Calculated properties

With PET-MAD-S 1.6 (machine-learned potential), we obtain for the zirconium molybdenum nitride ZrMoN₂ (P6̄m2) a volume of the conventional unit cell of 43.36 Å³ and a number of atoms in the cell of 4. With PBEsol, we obtain for the strontium manganese molybdenum oxide Sr₂MnMoO₆ (Fm3̄m) a volume of the conventional unit cell of 458.0 Å³ and a number of atoms in the cell of 40. With r2SCAN, we obtain for Ti2IrAu2 (Cmmm) a volume of the conventional unit cell (10 atoms) of 166.0 Å³. Calculations on intermetallic W₆MoRh (Cmmm) with r²SCAN+SOC yield a volume of the conventional unit cell (16 atoms) of 250.3 Å³. With PBEsol, we obtain for Lu2CoRu5B4 (Cmmm) a volume of the conventional unit cell (Z = 2) of 295.8 Å³. Calculations on ordered ZnPbSb₀.₅P₀.₅As (P1) with PBEsol yield a volume of the conventional unit cell (16 atoms) of 431.8 Å³ and a volume per atom of 26.99 Å³. Calculations on SrZrN2 (R-3m) with r2SCAN yield a volume of the conventional unit cell (hexagonal axes, Z = 3) of 174.8 Å³. With r2SCAN, we obtain for intermetallic Ta₆PdAu (P4/mmm) a volume of the conventional unit cell (Z = 2) of 280.6 Å³ and a volume per atom of 17.54 Å³. Calculations on the titanium tungsten rhenium sulfide TiW₂ReS₈ (Pmm2) with PBE+D3(BJ) yield a volume of the conventional unit cell of 206.7 Å³ and a number of atoms in the cell of 12. With SevenNet-l3i5 (machine-learned potential), we obtain for the gadolinium antimonide GdSb (I4/mmm) a volume of the conventional unit cell (Z = 2) of 123.3 Å³ and a volume per atom of 30.82 Å³. With PBEsol, we obtain for Ag₆AsPO₈ (P23) a volume of the conventional unit cell (16 atoms) of 219.8 Å³. With r2SCAN, we obtain for the potassium gadolinium scandium sulfide K₂GdScS₄ (P2/m) a volume of the conventional unit cell (8 atoms) of 198.1 Å³. With PBEsol, we obtain for ordered Ge₂.₅Si₀.₅C (R3m) a volume of the conventional unit cell (hexagonal axes) of 399.6 Å³, a number of atoms in the cell of 24 and a volume per atom of 16.65 Å³. Calculations on RuTiZrSr₃O₉ (P3m1) with PBEsol yield a volume of the conventional unit cell (15 atoms) of 187.8 Å³. With r²SCAN+SOC, we obtain for CuAsS (P3̄m1) a volume of the conventional unit cell of 115.3 Å³ and a number of atoms in the cell of 6. Calculations on HfZrO4 (P-4m2) with LDA yield a volume of the conventional unit cell (6 atoms) of 63.79 Å³ and a volume per atom of 10.63 Å³. With r2SCAN, we obtain for Co₈Se₃S₁₃ (P1) a volume of the conventional unit cell of 351.1 Å³, a number of formula units Z of 1 and a volume per atom of 14.63 Å³. Calculations on Zr₃Si₃N₈ (R3) with PET-OMAD-S (machine-learned potential) yield a volume of the conventional unit cell (hexagonal axes, 42 atoms) of 487.4 Å³. Calculations on the calcium copper oxide CaCu₂O₂ (I4₁/amd) with PBE yield a volume of the conventional unit cell of 270.8 Å³ and a number of formula units Z of 4. Calculations on the gadolinium aluminum silicide GdAlSi (I4₁md) with PBE yield a volume of the conventional unit cell of 249.0 Å³ and a number of formula units Z of 4. Calculations on cubic K₂TeCl₆ (Fm3̄m) with r²SCAN+rVV10 yield a volume of the conventional unit cell (Z = 4) of 1010 Å³ and a volume per atom of 28.05 Å³. With r2SCAN, we obtain for CdZnTi2O6 (R3) a volume of the conventional unit cell (hexagonal axes) of 325.5 Å³ and a number of atoms in the cell of 30. With PBEsol, we obtain for intermetallic Ag₅Al (P4/mmm) a volume of the conventional unit cell of 98.46 Å³ and a number of atoms in the cell of 6. Calculations on intermetallic MnPt₂Cd (P4/mmm) with r2SCAN yield a volume of the conventional unit cell of 63.69 Å³, a number of atoms in the cell of 4 and a volume per atom of 15.92 Å³.